Formula; Space group; System; Theory; Remark; Result; experiment
Pb2ZrTiO6; R3m, rhombohedral; vanadium at the zirconium position; DFT-HSE06; -; "(+1/0) thermodynamic transition level above the valence band edge 1.75 eV; (+1/0) thermodynamic transition level below the conduction band edge 2.15 eV; (0/-1) thermodynamic transition level above the valence band edge 2.23 eV; (0/-1) thermodynamic transition level below the conduction band edge 1.67 eV; (-1/-2) thermodynamic transition level above the valence band edge 2.96 eV; (-1/-2) thermodynamic transition level below the conduction band edge 0.94 eV"; -
BiMgF6; P-31c; -; DFT-r2SCAN; -; "principal component of the electric field gradient at the bismuth site -5.13 ×10²¹ V/m²; Bi-site field-gradient asymmetry parameter 0.00; magnitude of C_Q(Bi) 52.3 MHz; highest Bi NQR frequency 8.72 MHz; principal component of the electric field gradient at the magnesium site -0.36 ×10²¹ V/m²; Mg-site field-gradient asymmetry parameter 0.00"; -
La4Zn3O9; P2_1/c, monoclinic; -; DFT-PBEsol; -; bulk modulus 107 GPa; -
Rb5TlS4; Pmmn, orthorhombic; -; r2SCAN+rVV10; -; "average Bader volume per Rb atom 30.4 Å³; average Bader volume per Tl atom 25.9 Å³; average Bader volume per S atom 41.3 Å³"; -
KSr2OsO5; Immm, orthorhombic; -; DFT-r2SCAN; -; "average Bader volume per K atom 19.3 Å³; average Bader volume per Sr atom 16.8 Å³; average Bader volume per Os atom 10.7 Å³; average Bader volume per O atom 14.6 Å³"; -
Li2VBr4; Cmmm, orthorhombic; -; DFT-HSE06; -; largest sphere-integrated V moment magnitude 2.59 Bohr magnetons; -
Mg4Cu2SnGe; P-6m2; -; DFT-HSE06; doubtful: it includes the strain energy of another functional's geometry; ΔH_f -0.03 eV/atom; -
KNpVCl6; P-31c, trigonal; -; r2SCAN+U; -; "hull distance 49 meV per atom; D_calc 3.26 g cm⁻³"; -
BaIrGa3; Pm-3m; 193Ir Mössbauer spectrum; DFT-r2SCAN; -; "Ir Mössbauer isomer shift with respect to iridium metal 0.05 mm/s; quadrupole splitting (QS) at the Ir site 0.00 mm/s"; -
ε-Ag3Sn; Pmmn; -; PBEsol + spin-orbit coupling; -; "a-axis resistivity at 300 K 7.5 uOhm cm; b-axis resistivity at 300 K 9.3 uOhm cm; c-axis resistivity at 300 K 11 uOhm cm"; resistivity 12.5 μΩ cm (Cu3Ti type (oP8))
ZrCr2Mn; F-43m, cubic; at the lattice parameters of TiCr2Mn; DFT-PBEsol; -; softest optical mode frequency at q = 0 (negative if unstable) 289.9 cm⁻¹; -
RhPt2Zn; I-4m2, tetragonal; -; PBEsol+DMFT; -; "largest long-lived d-shell local moment in the paramagnetic state 0.181 Bohr magnetons; largest unscreened (instantaneous) d-shell local moment 1.213 Bohr magnetons; quasiparticle mass enhancement 1/Z 1.107"; -
MnCoPt6; C2/m, monoclinic; -; DFT-r2SCAN; -; "maximum ρλ over the transport axes 11.3 ×10⁻¹⁶ Ω m²; spin polarization of the current 34 %"; -
HgZn4Se5; P21; light: lamp, lifetime: 1, gap: HSE06, bands: semilocal, electron mobility: 410, hole mobility: 23, shift: 0.12; a device simulation on DFT inputs; with an input set by hand; "μ_n in the cell 410.0 cm²/(V s); hole mobility μ_p in the solar cell 23.0 cm²/(V s)"; -
WO2F2; Cmcm; -; r2SCAN+rVV10; -; softest optical mode frequency at q = 0 (negative if unstable) 55.50 cm⁻¹; -
Ti2B (111); Fm-3m, cubic; -; DFT-r2SCAN; -; surface energy per unit area 2.03 J m-2; -
CuPaO4 (001); I4/mcm, tetragonal; -; DFT-r2SCAN; -; surface energy per unit area 0.46 J m-2; -
Rb3Y3NbS8; R-3m, rhombohedral; -; r2SCAN+rVV10; -; "hull distance 68 meV per atom; atomisation energy per atom 5.06 eV/atom; D_calc 3.51 g cm⁻³"; -
ZnInSn2; P4/mmm, tetragonal; -; DFT-r2SCAN; -; "average Bader volume per Zn atom 17.2 Å³; average Bader volume per In atom 25.8 Å³; average Bader volume per Sn atom 26.7 Å³"; -
Hf3Mn2In3; P-62m, hexagonal; -; DFT-r2SCAN; -; theoretical band gap including spin-orbit coupling 0.00 eV; -
Ti6MnIn2; P-62m, hexagonal; -; DFT-r2SCAN; -; ⟨μ_spin(Mn)⟩ within atomic spheres 2.32 Bohr magnetons; -
Ba4Si3Br2 (10-1); P2_1/c, monoclinic; Ba-terminated, with Ba and Br beneath, from the bulk band edges; DFT-HSE06; -; CBM depth below vacuum 1.32 eV; -
tetragonal Sn (110)/hexagonal CaTa4O11 (10-12); -; -; r2SCAN+rVV10 with HSE06 band edges; this method failed a lab check: a barrier's change between two metals on one substrate; "barrier height Φ_Bn 0.97 eV; barrier height Φ_Bp 3.99 eV"; -
Ba2Rh4Sn3Bi; P-4m2, tetragonal; 119Sn Mössbauer spectrum; DFT-r2SCAN; -; average isomer shift relative to CaSnO3 or SnO2 1.85 mm/s; -